FeNi (I4_1/amd) by PET-OMat-S (machine-learned potential) -> cell volume V 90.11 Å³, number of formula units Z 4, volume per atom 11.26 Å³
ZrHfPb2O6 (Fm-3m) by PBEsol -> conventional cell volume 563.6 Å³, number of formula units Z 4, volume per atom 14.09 Å³
Al4CuNi2 (Amm2) by r2SCAN -> unit cell volume (Z = 2) 183.5 Å³
anatase-type SnO2 (I41/amd) by MACE-MPA-0+D3(BJ) (machine-learned potential) -> unit cell volume 166.2 Å³, number of formula units Z 4, volume per atom 13.85 Å³
RuScLi2O6 (Fm-3m) by MACE-MPA-0 (machine-learned potential) -> cell volume 488.3 Å³, number of atoms in the cell 40
ZnBe3S2Se2 (R3m) by PBEsol -> unit cell volume (hexagonal axes, 24 atoms) 403.0 Å³
PdCo4 (C2/m) by MACE-MPA-0 (machine-learned potential) -> conventional cell volume 119.6 Å³, number of atoms in the cell 10
LiInS2 (Pna21) by r2SCAN+D4 -> cell volume V 361.4 Å³, number of atoms in the cell 16, volume per atom 22.59 Å³
Lu5Ge3 (I4/mcm) by r2SCAN -> volume of the conventional unit cell 720.6 Å³, number of atoms in the cell 32
InPt3 (R-3m) by HSE06 -> cell volume (hexagonal axes, Z = 3) 192.8 Å³, volume per atom 16.07 Å³
SnNiGe (Pnma) by r2SCAN -> unit cell volume 212.9 Å³, number of atoms in the cell 12
In2Mg2SeS4 (P-3m1) by HSE06+D3 -> unit cell volume 198.5 Å³, number of atoms in the cell 9
NbTa3C3 (Cm) by PBE -> unit cell volume 174.5 Å³, number of atoms in the cell 14, volume per atom 12.46 Å³
beta-ZnP2 (P21/c) by r2SCAN+rVV10 -> unit cell volume (Z = 8) 466.1 Å³
Ni4ZrSb (F-43m) by r2SCAN -> conventional cell volume (24 atoms) 326.2 Å³
SnSi2O6 (Ima2) by r2SCAN -> unit-cell volume 532.0 Å³, number of formula units Z 4
MnSi2 (manganese disilicide) (I4/mcm) by MACE-MPA-0 (machine-learned potential) -> cell volume 152.2 Å³, number of formula units Z 4, volume per atom 12.68 Å³
Ag3TaSSe3 (R3m) by r2SCAN -> unit cell volume (hexagonal axes) 709.3 Å³, number of atoms in the cell 24
SnGe4Te5 (C2/m) by PBEsol -> unit cell volume 532.6 Å³, number of atoms in the cell 20, volume per atom 26.63 Å³
LiCuInGaO4 (P3m1) by PBE -> unit-cell volume 101.3 Å³, number of atoms in the cell 8
D022 tantalum trialuminide by rVV10 -> unit cell volume (Z = 2) 128.0 Å³
Ca3InN3 (P63/m) by r2SCAN -> unit-cell volume 240.7 Å³, number of formula units Z 2
AgRbS (P-6m2) by MACE-MPA-0 (machine-learned potential) -> conventional cell volume (Z = 1) 84.34 Å³, volume per atom 28.11 Å³
Lu4O5I2 (P-4m2) by r2SCAN -> unit cell volume (11 atoms) 212.5 Å³